Calculated properties

## Pmmn TaNi3(010) on R-3m RbTbSe2(10-14)
r2SCAN+rVV10 results
remark: this method failed a lab check: work of separation
work of separation W_sep: 1.92 J/m2

## film of tetragonal V8N (100) on orthorhombic PtSi (100)
r2SCAN+rVV10 results
work of separation W_sep: 4.78 J/m2
d_min (film–substrate): 2.39 Å

## film of orthorhombic Zr2Se (110) on cubic AlAs (110)
r2SCAN+rVV10 results
remark: this method failed a lab check: work of separation
work of separation W_sep: 2.05 J/m2

## film of rhombohedral Bi (0001) on hexagonal BN (0001)
r2SCAN+rVV10 results
remark: this method failed a lab check: work of separation
work of separation W_sep: 0.269 J/m2

## film of trigonal Ni2In3 (01-11) on tetragonal Cu2CdSnTe4 (001)
r2SCAN+rVV10 results
remark: this method failed a lab check: work of separation
work of separation W_sep: 0.925 J/m2

## film of monoclinic HfS3 (001) on cubic SnTe (110)
r2SCAN+rVV10 results
work of separation W_sep: 0.28 J/m2
d_min (film–substrate): 3.42 Å
interface dipole barrier: 0.24 eV

## film of cubic ZnSe (100) on orthorhombic Bi2MoO6 (100), lattice match 4
r2SCAN+rVV10 results
work of separation W_sep: 0.690 J/m2
d_min (film–substrate): 1.98 Å
interface dipole barrier: 0.146 eV

## film of orthorhombic InGaN2 (010) [wurtzite (10-10)] on GaSe (0001) (P-6m2)
r2SCAN+rVV10 results
work of separation W_sep: 0.439 J/m2
d_min (film–substrate): 3.19 Å
interface dipole barrier: 0.368 eV

## NiAl (110)/Ti-terminated Ti5Si3 (10−11) stack
r2SCAN+rVV10 results
work of separation W_sep: 3.33 J/m2
work of adhesion (lesser of the work of separation and twice the metal surface energy): 3.33 J/m2
Young contact angle θ_Y: 48 degrees
metal–substrate distance: 1.48 Å

## P4/mmm PdHg(110) on P-6m2 TaN(10-11)
r2SCAN+rVV10 results
work of separation W_sep: 3.38 J/m2
d_min (film–substrate): 2.59 Å
contact potential difference Φ(PdHg) − Φ(TaN): 0.17 eV

## P42/ncm AuBr(001) on F-43m AlSb(110)
r2SCAN+rVV10 results
work of separation W_sep: 0.484 J/m2
d_min (film–substrate): 2.45 Å
interface dipole barrier: -0.252 eV

## film of tetragonal Mo2N (100) on hexagonal Nb4AlC3 (0001)
r2SCAN+rVV10 results
work of separation W_sep: 4.20 J/m2
d_min (film–substrate): 2.20 Å
contact potential difference Φ(Mo2N) − Φ(Nb4AlC3): -0.58 eV

## film of hexagonal Re (0001) on hexagonal LaCu2 (0001)
r2SCAN+rVV10 results
work of separation W_sep: 3.58 J/m2
d_min (film–substrate): 2.48 Å
contact potential difference Φ(Re) − Φ(LaCu2): 0.624 eV

## Pm-3m TiRu(110) on Fm-3m Rh(110)
r2SCAN+rVV10 results
work of separation W_sep: 5.04 J/m2
d_min (film–substrate): 2.39 Å
contact potential difference Φ(TiRu) − Φ(Rh): 0.02 eV

## film of tetragonal PbClF (001) on tetragonal CdZnTe2 (001) [zincblende (100)]
r2SCAN+rVV10 results
work of separation W_sep: 0.20 J/m2
d_min (film–substrate): 2.78 Å
interface dipole barrier: -0.42 eV

## film of tetragonal MnGa (001) on cubic Ag (100), lattice match 3
r2SCAN+rVV10 results
work of separation W_sep: 2.37 J/m2
d_min (film–substrate): 2.59 Å